crystal & symmetry & system & method & cubic forces at classical thermal displacements percent of harmonic & four phonon percent of heat carrying phonons scattering & tunnelling percent of conductivity \\
\hline
tetragonal V$_2$Co$_2$BaO$_8$ & I4$_1$/acd, #142 & T/K = 300 & r²SCAN+U & 15 & 8 & 23 \\
Co2MnS4 & Fd-3m & at 600 K & r²SCAN & 22 & 7 & 4 \\
La3MnAlS7 & P63 & at 300 K & r²SCAN & 18 & 5 & 14 \\
monoclinic Al$_2$Te$_5$ & C2/m, #12 & T/K = 600 & r²SCAN+rVV10 & 26 & 19 & 6 \\
trigonal Cu$_6$La$_6$O$_{17}$ & P312, #149 & T/K = 300 & r²SCAN & 16 & 18 & 27 \\
monoclinic IrLiNa$_2$O$_4$ & P2/m, #10 & T/K = 300 & r²SCAN & 18 & 12 & 3 \\
perovskite MnSmO$_3$ & - & T/K = 300 & r²SCAN+U & 15 & 4 & 6 \\